Simulation summary

Task: estimate the DFT (r2SCAN) result for monoclinic Nb2NiAs in P2_1/m, no. 11.
Answer: bulk modulus 206 GPa

Q: What does r2SCAN+U give for SrFeAlO4 in I-4?
A: The bulk modulus is 56 GPa.

Task: estimate the DFT (r2SCAN) result for tetragonal TiZnIn2 in P4/mmm, no. 123.
Answer: bulk modulus 94 GPa

Q: What does DFT-PBEsol give for InAl2BSb4 in P3m1?
A: The bulk modulus is 55 GPa.